Calculated properties

When Ca₂Ni [P3̄m1, #164] is calculated with r2SCAN, the unit cell volume is 185.0 Å³ and the number of atoms in the cell is 6. We ran r2SCAN+rVV10 on Th3In [Pm-3m] and found that its unit cell volume is 120.4 Å³ and its number of formula units Z is 1. We ran PET-MAD-S 1.6 (machine-learned potential) on In₅Cu [P3̄m1, #164] and found that its unit cell volume (6 atoms) is 139.3 Å³. We ran HSE06 on La₂HgO₂S₂ [P4₂/nmc, #137] and found that its unit cell volume is 289.9 Å³ and its number of formula units Z is 2. When AlRh₂NiC [P4/mmm, #123] is calculated with HISS, the unit cell volume is 58.79 Å³ and the number of atoms in the cell is 5. We ran r2SCAN+rVV10 on CsEuAsS₃ [P2₁/c, #14] and found that its unit cell volume (Z = 4) is 665.3 Å³. We ran PBEsol on BaSr₂NiS₄ [C2/c, #15] (remark: not the ground state) and found that its unit cell volume (Z = 4) is 797.6 Å³. When TiNiAs [Pnma] is calculated with r2SCAN, the unit cell volume (12 atoms) is 163.3 Å³. When In₃Al₃P₃Sb₂As [Pmm2, #25] is calculated with PET-OMat-S (machine-learned potential), the unit cell volume is 320.4 Å³ and the number of formula units Z is 1. We ran PBE on defect chalcopyrite zinc gallium telluride and found that its unit cell volume (Z = 2) is 442.4 Å³. When Ca4SiN4 [P-1] is calculated with r2SCAN, the unit cell volume (Z = 2) is 260.3 Å³. We ran rev-vdW-DF2 on CdClF [R-3m] and found that its unit cell volume (hexagonal axes, 18 atoms) is 344.2 Å³. When Rb₂P₃ [Fmmm, #69] is calculated with r2SCAN+rVV10, the unit cell volume is 1247 Å³ and the number of atoms in the cell is 40. We ran r2SCAN on Ru₆GeSi₂ [P6̄, #174] and found that its unit cell volume is 123.2 Å³ and its number of formula units Z is 1. We ran r2SCAN on ZrBeP [P63/mmc] and found that its unit cell volume (Z = 2) is 82.26 Å³. We ran HSE06 on Ba₂SrSnSe₃S [Pm, #6] and found that its unit cell volume is 257.1 Å³, its number of formula units Z is 1 and its volume per atom is 32.13 Å³. We ran GFN1-xTB (tight binding) on InGa₂ScN₄ [P4̄2m, #111] and found that its unit cell volume (8 atoms) is 95.39 Å³. We ran PBEsol on Nb₄VN₅ [Amm2, #38] and found that its unit cell volume is 204.4 Å³ and its number of formula units Z is 2. When HfPdAl2 [P4/mmm] is calculated with r2SCAN, the unit cell volume is 65.97 Å³, the number of atoms in the cell is 4 and the volume per atom is 16.49 Å³. We ran PET-OMat-S (machine-learned potential) on Mo₃Ni₅ [Pmm2, #25] and found that its unit cell volume is 101.1 Å³ and its number of atoms in the cell is 8. We ran r2SCAN on monoclinic Y₂MoO₆ and found that its unit cell volume (Z = 8) is 918.0 Å³ and its volume per atom is 12.75 Å³. We ran PBEsol on yttrium monoaluminate (YAlO₃) [R3̄c, #167] and found that its unit cell volume (hexagonal axes, 30 atoms) is 302.7 Å³. We ran r2SCAN on Na₂ScRuO₆ [Fm3̄m, #225] and found that its unit cell volume is 482.2 Å³ and its number of atoms in the cell is 40. We ran LDA on YAlI₄ [C2/m, #12] and found that its unit cell volume (Z = 2) is 444.9 Å³. We ran PET-OMat-S (machine-learned potential) on MgCdZn2O4 [Pm] and found that its unit cell volume is 107.4 Å³, its number of atoms in the cell is 8 and its volume per atom is 13.42 Å³. We ran PBEsol on zinc aluminate (ZnAl₂O₄) [Imma, #74] and found that its unit cell volume is 266.1 Å³ and its number of atoms in the cell is 28. We ran PBEsol on Na2YInSe4 [P2/m] and found that its unit cell volume is 195.7 Å³, its number of formula units Z is 1 and its volume per atom is 24.46 Å³. When Al₂Rh [P4/mmm, #123] is calculated with PBE, the unit cell volume (Z = 1) is 50.98 Å³ and the volume per atom is 16.99 Å³. When Hg3BeS4 [I-42m] is calculated with HSE06+D3, the unit cell volume (16 atoms) is 343.0 Å³. We ran r2SCAN+D3(BJ) on SrZn₂As₂ [P3̄m1, #164] and found that its unit cell volume is 109.6 Å³ and its number of atoms in the cell is 5. We ran MACE-MPA-0 (machine-learned potential) on Sc2MgO4 [R3m] and found that its unit cell volume (hexagonal axes, Z = 3) is 261.5 Å³. When MgHgSeTe [Pmm2, #25] is calculated with PET-OMat-S (machine-learned potential), the unit cell volume (4 atoms) is 128.4 Å³ and the volume per atom is 32.10 Å³.